Calculated properties

## Na2Hf(BO3)2 (R-3)
r2SCAN meta-GGA results
unit cell volume (hexagonal axes): 366.3 Å³
number of formula units Z: 3

## Th3Ni3Sb4 (I-43d)
r2SCANh results
unit cell volume: 883.6 Å³
number of formula units Z: 4

## RaSrHf2O6 (Cmcm)
r2SCAN meta-GGA results
unit cell volume: 577.6 Å³
number of formula units Z: 4
volume per atom: 14.44 Å³

## NiAgCuIn (Pmmm)
DFT (PBEsol) results
unit cell volume (4 atoms): 58.02 Å³
volume per atom: 14.50 Å³

## GaBP2 (P3m1)
DFT-LDA results
unit cell volume (4 atoms): 61.19 Å³

## rhombohedral diindium trioxide
CHGNet 0.3.0 (machine-learned potential) results
unit cell volume (hexagonal axes): 397.7 Å³
number of formula units Z: 6
volume per atom: 13.26 Å³

## FePt3 (P4/mmm)
DFT-LDA results
unit cell volume: 56.00 Å³
number of formula units Z: 1
volume per atom: 14.00 Å³

## Nb5Pt2 (I4/mmm)
HSE06 hybrid DFT results
unit cell volume (Z = 2): 240.3 Å³
volume per atom: 17.17 Å³